| Crystal | Space group | Case | Method | Energy above rivals once emptied of H [meV per atom] |
|---|---|---|---|---|
| cubic Ti₃SbH₃ | Pm3̄n | element: H | r2SCAN | -35 |